When sulvanite-type VCu3Te4 is calculated with r²SCAN, the lowest optical phonon at the zone centre (negative if imaginary) is 67.95 cm⁻¹, the mean linear thermal expansion coefficient at 300 K is 12.55 10⁻⁶/K, the mean Grüneisen parameter at 300 K is 0.821, the heat capacity at constant pressure at 300 K is 191.60 J/(mol K) and the entropy at 298.15 K is 305.60 J/(mol K).
We ran r²SCAN on the Sr-Cu-In compound SrCu2In4 (space group Pnma) and found that its energy above hull is 58 meV/atom, its cohesive energy is 2.99 eV/atom, its states at Fermi level is 0.31 per eV per atom, its unenhanced Sommerfeld coefficient is 5.11 mJ/(mol K²) and its density is 7.26 g/cm³.
When Fe3Sn2 with platinum occupying 6 out of 12 iron sites is calculated with r²SCAN (remark: it fails the test of stability), the volume change on forming from the elements is -4.54 %, the heat of formation is -0.244 eV/atom and the energy above competing phases is 0.19 eV/atom.
When CdZr2Al (space group P4/mmm) is calculated with r²SCAN, the lowest optical phonon at the zone centre (negative if imaginary) is 91.22 cm⁻¹, the mean linear thermal expansion coefficient at 300 K is 10.05 10⁻⁶/K, the mean Grüneisen parameter at 300 K is 1.506, the heat capacity at constant pressure at 300 K is 96.64 J/(mol K) and the entropy at 298.15 K is 135.08 J/(mol K).